DFT results

Compound	Symmetry	Case	Method	Remark	Result
Sr2Zr3O8	C2/m	Ni on the Zr site, site 4h at 0 0.26 0.5, in the growth that favours it most	r²SCAN with HSE06 band edges	further charges may be stable	E_f(q = -3, EF = E_VBM) 11.46 eV; E_f(q = -4, EF = E_VBM) 16.93 eV
Mg3TeO6	R-3	vacant O site, site 18f at 0.03 0.2 0.4, in the growth that favours it most	r²SCAN with HSE06 band edges	further charges may be stable	E_f(q = +2, EF = E_VBM) -2.89 eV; E_f(q = +1, EF = E_VBM) -0.59 eV; E_f(q = 0, EF = E_VBM) 1.99 eV
Hf2RuPdBi2	I-42d	Sb on the Bi site, in the growth that favours it most	r²SCAN with HSE06 band edges	-	E_f(q = 0, EF = E_VBM) -0.08 eV
ZnGa2Se4	P-42m	interstitial Se, in the growth that favours it most	r²SCAN with HSE06 band edges	further charges may be stable	E_f(q = +4, EF = E_VBM) 1.83 eV; E_f(q = +3, EF = E_VBM) 1.22 eV; E_f(q = +2, EF = E_VBM) 0.91 eV; E_f(q = +1, EF = E_VBM) 1.55 eV; E_f(q = 0, EF = E_VBM) 2.04 eV; E_f(q = -1, EF = E_VBM) 5.04 eV
CuGaTeSe	Cc	Mg on Cu's site, in the growth that favours it most	r²SCAN+rVV10 with HSE06 band edges	-	E_f(q = +1, EF = E_VBM) 0.19 eV; E_f(q = 0, EF = E_VBM) 1.54 eV; E_f(q = -1, EF = E_VBM) 3.08 eV
CaSc2TiO6	R3	vacant O site, site 9b at 0.08 0.71 0.28, in the growth that favours it most	r²SCAN with HSE06 band edges	further charges may be stable	E_f(q = +2, EF = E_VBM) -6.31 eV; E_f(q = +1, EF = E_VBM) -2.82 eV; E_f(q = 0, EF = E_VBM) 1.28 eV
scheelite-type SrMoO4	I41/a	C on O's site, in the growth that favours it most	r²SCAN with HSE06 band edges	further charges may be stable	E_f(q = -2, EF = E_VBM) 12.52 eV
2H-GaSb	-	Te on the Sb site, in the growth that favours it most	r²SCAN+rVV10 with HSE06 band edges	-	E_f(q = +1, EF = E_VBM) 0.26 eV; E_f(q = 0, EF = E_VBM) 0.99 eV; E_f(q = -1, EF = E_VBM) 2.36 eV
Sb4(P2Se6)3	P2_1/c	vacant P site, site 4e at 0.25 0.65 0.69, in the growth that favours it most	r²SCAN+rVV10 with HSE06 band edges	-	E_f(q = +1, EF = E_VBM) 0.07 eV; E_f(q = 0, EF = E_VBM) 1.37 eV; E_f(q = -1, EF = E_VBM) 2.23 eV
InNbO4	C2/m	Dy on the In site, in the growth that favours it most	r²SCAN with HSE06 band edges	further charges may be stable	E_f(q = 0, EF = E_VBM) 0.96 eV
Bi3O2S3	I4/mmm	vacant O site, in the growth that favours it most	r²SCAN+rVV10 with HSE06 band edges	-	E_f(q = +2, EF = E_VBM) -0.11 eV; E_f(q = +1, EF = E_VBM) 0.72 eV; E_f(q = 0, EF = E_VBM) 1.56 eV
LaCuS2	P2_1/c	interstitial Cu, in the growth that favours it most	r²SCAN with HSE06 band edges	-	E_f(q = +1, EF = E_VBM) -0.37 eV; E_f(q = -1, EF = E_VBM) 3.72 eV
Tb3Cu3Sb4	I-43d	Te on Sb's site, in the growth that favours it most	r²SCAN with HSE06 band edges	further charges may be stable	E_f(q = +1, EF = E_VBM) 0.46 eV; E_f(q = 0, EF = E_VBM) 1.03 eV
CdZnTe2	R3m	Li on the Cd site, in the growth that favours it most	r²SCAN+rVV10 with HSE06 band edges	-	E_f(q = 0, EF = E_VBM) 0.77 eV; E_f(q = -1, EF = E_VBM) 0.84 eV
monoclinic BaSi2O5	-	K on the Ba site, site 8f at 0.16 0.45 0.44, in the growth that favours it most	r²SCAN with HSE06 band edges	further charges may be stable	E_f(q = 0, EF = E_VBM) 1.50 eV; E_f(q = -1, EF = E_VBM) 3.28 eV
monoclinic LaTaO4	P2_1/c	interstitial Ta, in the growth that favours it most	r²SCAN with HSE06 band edges	further charges may be stable	E_f(q = +5, EF = E_VBM) -15.95 eV; E_f(q = +4, EF = E_VBM) -12.00 eV; E_f(q = +3, EF = E_VBM) -8.16 eV; E_f(q = +2, EF = E_VBM) -3.98 eV